DFT results

According to r²SCAN, Cu2P2PbSr (space group P-3m1) has a unit-cell volume of 121.8 Å³, a number of formula units Z of 1 and a volume per atom of 20.30 Å³.
According to vdW-DF3-opt1, MoNb2Zr (space group P4/mmm) has a unit cell volume of 72.15 Å³, a number of atoms in the cell of 4 and a volume per atom of 18.04 Å³.
At the PBE level, Al2BiLaO6 (space group R32) shows a cell volume (hexagonal axes) of 333.8 Å³ and a number of atoms in the cell of 30.
At the r²SCAN level, Fe23Gd3Y3 (space group R3m) shows a unit cell volume (hexagonal axes) of 1339 Å³, a number of formula units Z of 3 and a volume per atom of 15.39 Å³.
According to PET-OMat-S (machine-learned potential), Tl2VCS (space group P-6m2) has a unit cell volume (Z = 1) of 102.0 Å³ and a volume per atom of 20.40 Å³.
At the PBE level, BrCl5Cs2PbSn (space group P4/mmm) shows a conventional cell volume of 381.5 Å³, a number of formula units Z of 1 and a volume per atom of 38.15 Å³.
According to MACE-MPA-0 (machine-learned potential), Au2Pd3Pt (space group P4/mmm) has a unit cell volume (Z = 1) of 97.77 Å³.
At the HISS+SOC level, S4SeTeY4 (space group C2/m) shows a cell volume of 577.5 Å³, a number of formula units Z of 2 and a volume per atom of 28.87 Å³.